First-principles data

MnSiS4 (C2/m) | r2SCAN+rVV10 | elastic stiffness C11: 36.1 GPa | elastic stiffness C12: 17.4 GPa | elastic stiffness C13: 34.8 GPa | elastic stiffness C22: 181 GPa | elastic stiffness C23: 28.2 GPa | elastic stiffness C33: 132 GPa
Y2O2Te (I4/mmm), +2% biaxial strain in the (110) plane, other dimensions held | DFT-PBEsol (remark: doubtful) | electron effective mass: 1.77 mₑ
orthorhombic BiNbO4(010) grown on TiO2(101) (I41/amd) | r2SCAN+rVV10 with HSE06 band edges | valence-band offset (BiNbO4 minus TiO2): 2.34 eV | conduction-band offset (BiNbO4 minus TiO2): 2.89 eV
triclinic K2CdCr2O8·2H2O (No. 2), hole carriers | HSE06 with spin–orbit coupling | peak thermoelectric power factor per relaxation time at 300 K: 5.6 ×10¹⁰ W/(m K² s) | peak thermoelectric power factor per relaxation time at 600 K: 8.6 ×10¹⁰ W/(m K² s) | peak thermoelectric power factor per relaxation time at 900 K: 9.4 ×10¹⁰ W/(m K² s)
orthorhombic HfCo6Al5 (No. 65) | DFT-r2SCAN | modulus of elasticity in shear: 114 GPa | Young's modulus of elasticity: 280 GPa | Poisson's coefficient ν: 0.23 | calculated density: 7.57 g/cm3 | bulk modulus under hydrostatic loading: 171 GPa | universal anisotropy index A^U: 0.22
rhombohedral Li4AgCl5 (No. 160) | DFT (LDA) | calculated minimum direct band gap: 2.508 eV
SrAg3In2 (P63/mmc) | DFT-r2SCAN | ħω_p: 5.30 eV | root-mean-square Fermi velocity: 8.23 ×10⁵ m/s | interconnect figure of merit ρλ: 15.3 ×10⁻¹⁶ Ω m² | smallest principal plasma frequency: 3.97 eV | largest principal plasma frequency: 5.85 eV | figure of merit ρλ along the optimal transport axis: 13.6 ×10⁻¹⁶ Ω m²
magnesium oxide (MgO), defect pair of interstitial H and O-site F (H_i–F_O) | DFT-r2SCAN | metastable (+/2+) thermodynamic transition level above the valence band edge: 3.85 eV | metastable (0/+) thermodynamic transition level above the valence band edge: 1.89 eV
hexagonal Pt2TiGa (No. 194) | DFT-r2SCAN | mean atomic volume: 16.0 Å^3/atom
orthorhombic MgCd2HgSe4 (No. 38) | DFT-r2SCAN | electron effective mass: 0.08 mₑ
SnGe (P3m1), at 4.5 GPa | DFT (LDA) | lowest q = 0 optical phonon frequency ν_opt (minus sign if imaginary): 33.91 cm⁻¹
tetragonal Sr2Ag3AuSn4 (No. 115) | DFT-r2SCAN | Fermi-level DOS including spin-orbit effects: 0.38 per eV per atom
lithium niobite (LiNbO2), uniaxial [1-100] strain of +3% | DFT-HSE06 | calculated minimum direct band gap: 2.142 eV | directionally averaged hole effective mass (harmonic mean): 0.614 mₑ | strain energy per atom: 10.07 meV per atom | uniaxial stress σ (positive in tension): 11.72 GPa
arsenopyrite-type iridium pernitride | HSE06 with spin–orbit coupling | ratio of electrical conductivity to relaxation time along the highest-conductivity axis at 600 K without doping: 0.00043 ×10¹⁸ per Ω m s | ratio of electrical conductivity to relaxation time along the highest-conductivity axis at 900 K without doping: 0.033 ×10¹⁸ per Ω m s | undoped conductivity-to-relaxation-time ratio in the second most conductive principal direction at 600 K: 0.00027 ×10¹⁸ per Ω m s | undoped conductivity-to-relaxation-time ratio in the second most conductive principal direction at 900 K: 0.019 ×10¹⁸ per Ω m s | undoped conductivity-to-relaxation-time ratio in the third most conductive principal direction at 600 K: 0.00027 ×10¹⁸ per Ω m s | undoped conductivity-to-relaxation-time ratio in the third most conductive principal direction at 900 K: 0.018 ×10¹⁸ per Ω m s
rhombohedral iridium trifluoride (IrF3) (No. 167), electron transport | HSE06 with spin–orbit coupling | peak thermoelectric power factor per relaxation time at 300 K: 35 ×10¹⁰ W/(m K² s) | peak thermoelectric power factor per relaxation time at 600 K: 59 ×10¹⁰ W/(m K² s) | peak thermoelectric power factor per relaxation time at 900 K: 70 ×10¹⁰ W/(m K² s)
tetragonal Sr2Ni3CuGe4 (No. 115) | DFT-r2SCAN | interband ε_2 at 3 eV: 7.0 | interband ε_2 at 5 eV: 7.3
cubic CsNiPO4·6H2O (No. 216) | r2SCAN+U | magnetic moment on the nickel atom: 1.76 μ_B
Ag4CuAl5 (P4/mmm), on the lattice of Ru4CuAl5 | DFT-HSE06 | calculated energy band gap: 0.00 eV
tetragonal LaBiOTe2 (No. 129) | r2SCAN+rVV10 | monolayer electron affinity: 4.52 eV | layer thickness z_max − z_min from atomic coordinates: 13.06 Å | monolayer strain on release from the crystal: -0.6 % | interlayer distance in the bulk crystal: 15.83 Å | shortest interlayer contact: 3.68 Å
AcFeO3 (Pm-3m) | r2SCAN+U | modulus of elasticity in shear: 103 GPa | Young's modulus of elasticity: 261 GPa
Sc4NiAu2Zn (R-3m) | DFT-r2SCAN | ħω_p: 4.50 eV | root-mean-square Fermi velocity: 4.82 ×10⁵ m/s | interconnect figure of merit ρλ: 12.1 ×10⁻¹⁶ Ω m² | smallest principal plasma frequency: 4.13 eV | largest principal plasma frequency: 4.67 eV | figure of merit ρλ along the optimal transport axis: 11.3 ×10⁻¹⁶ Ω m²
LaAu2O4 (C2/c), at 300 K | DFT-r2SCAN | 50% quantile of the κ_L-weighted phonon frequency distribution for a 100 nm grain size: 62 cm⁻¹ | 90% quantile of the κ_L-weighted phonon frequency distribution for a 100 nm grain size: 127 cm⁻¹
hexagonal Ti6GaGe (No. 187) | DFT-r2SCAN (remark: metallic, and in good metals electrons carry most of the heat) | ratio of bulk modulus to shear modulus: 3.91 | longitudinal wave speed c_L: 5.62 km/s | speed of sound (transverse waves): 2.46 km/s | Debye velocity: 2.77 km/s | characteristic Debye temperature Θ: 328 K | minimum lattice thermal conductivity: 0.92 W/mK
rhombohedral Zn3Al2Se6 (No. 146), at T = 300 K | DFT-r2SCAN | phonon frequency at which cumulative κ_lat reaches 50% of the total: 35 cm⁻¹ | phonon frequency at which cumulative κ_lat reaches 90% of the total: 64 cm⁻¹